## YTiNbO6 (P212121)
r²SCAN, of the electrons alone, at long wavelengths results
RI: 2.311
Δn: 0.158

## NaTbSi2O6 (P-1)
r²SCAN, of the electrons alone, at long wavelengths results
RI: 1.609
Δn: 0.024

## PbS (Cmcm)
PBEsol, of the electrons alone, at long wavelengths results
RI: 3.944
Δn: 0.803
experiment: PbS (Fm-3m): refractive index = 3.9 (at 589 nm)

## CsLuO2 (P63/mmc)
r²SCAN, of the electrons alone, at long wavelengths results
RI: 1.984
Δn: 0.049